DFT results

1. YLaO2Te (I4mm, No. 107): DFT (r2SCAN) lowest q = 0 optical phonon frequency ν_opt (minus sign if imaginary) 69.36 cm^-1, Tr(κL)/3 at 300 K 6.300 W/(m K), 300 K lattice thermal conductivity (LTC) transverse to the c axis 7.924 W/(m K), isotropic average of the lattice thermal conductivity tensor at 300 K in the absence of isotopic disorder 6.400 W/(m K)
2. Sr2CaO3 (P-3m1): DFT (r2SCAN) avg. on-site spring constant k of Sr 135 N/m, avg. on-site spring constant k of Ca 120 N/m, avg. on-site spring constant k of O 99 N/m
3. Sr2Zn2O2SeS (P3m1), O vacancy, site 1c at 2/3 1/3 0.94, in the growth that favours it most: r2SCAN with HSE06 band edges (remark: further charges may be stable) defect formation energy of the +2 charge state for EF at the valence band edge -1.09 eV, defect formation energy of the +1 charge state for EF at the valence band edge 0.05 eV, defect formation energy of the 0 charge state for EF at the valence band edge 1.61 eV
4. C8H5ClN2O6 (P-1, No. 2): r2SCAN+rVV10 energy above the convex hull 556 meV/atom, cohesion energy 4.84 eV per atom, ρ 1.82 g cm⁻³
5. Sn2Ba3 (P43212, No. 96): DFT (r2SCAN) F_vib including zero-point energy at 50 K 12 meV/atom, F_vib including zero-point energy at 100 K 2 meV/atom, F_vib including zero-point energy at 200 K -34 meV/atom, F_vib including zero-point energy at 298 K -82 meV/atom, F_vib including zero-point energy at 600 K -273 meV/atom, F_vib including zero-point energy at 1000 K -588 meV/atom
6. Sc4YS4 (C2/m, No. 12): DFT (r2SCAN) real relative permittivity (n² − k²) at 633 nm -10, ε″(633 nm) 10
7. SrThBr6 (Pmma): hybrid DFT (HSE06) high-frequency dielectric constant ε∞ 4.02, index of refraction 2.01, optical anisotropy Δn 0.124, reflectivity below the band gap 0.112, electronic polarizability 28.5 Å³ per formula unit
8. GaSe2 (P1), Cl on Se's site, site 1a at 0.5 0.89 0.24: hybrid DFT (HSE06) E(1+/1-) - E_VBM 0.90 eV, E_CBM - E(1+/1-) 0.70 eV
9. Mo2C (P-3m1): DFT (r2SCAN) one-dimensional r.m.s. amplitude of vibration of molybdenum atoms at 298 K 0.052 Å, one-dimensional r.m.s. amplitude of vibration of carbon atoms at 298 K 0.062 Å
10. monoclinic silver orthovanadate: DFT (r2SCAN) elastic tensor component C11 63.2 GPa, elastic tensor component C12 58.7 GPa, elastic tensor component C13 64.3 GPa, elastic tensor component C22 99.8 GPa, elastic tensor component C23 85.0 GPa, elastic tensor component C33 136 GPa
11. Pb2BaIF5 (P4/nmm, No. 129): hybrid DFT (HSE06) theoretical Eg (direct) 4.17 eV, theoretical electronic band gap Eg with SOC included 3.43 eV, theoretical min. direct gap (incl. SOC) 3.61 eV
12. Ag2TeCl6 (R-3): r2SCAN+rVV10 electron effective mass m* 2.10 mₑ
13. PtBiTe (P213, No. 198): r2SCAN+rVV10 formation energy -0.4 eV per atom
14. Ca2HfZrAs4 (P2/m): PET-OMat-S (machine-learned potential) VRH shear modulus G 44.10 GPa, Hill Young's modulus EH 109.8 GPa, Poisson's ratio (Voigt–Reuss–Hill average) 0.245, vL (polycrystal) 4.732 km s⁻¹, polycrystalline shear wave velocity 2.750 km s⁻¹, elastic Debye temperature θD 318.9 K
15. CsSiS3 (P-1, No. 2), ε = +1.5% along [100], all other strain components zero: optB88-vdW strain energy 1.736 meV/atom, σ_uniaxial (tensile > 0) 1.284 GPa
16. NpOCl4 (I4/m, No. 87): r2SCAN+rVV10 theoretical E_gap 1.7 eV